Simulation summary

Calculations on La3Al (Pm-3m) with r2SCAN meta-GGA yield a CIELAB lightness L* of 87, an a* (CIELAB colour) of 0.00, a color parameter b* of 2 and a chroma C* of 2.
With r2SCAN meta-GGA, we obtain for SrNb3S6 (No. 193) a CIELAB lightness L* of 65, an a* (CIELAB colour) of -1, a color parameter b* of -5 and a chroma C* of 6.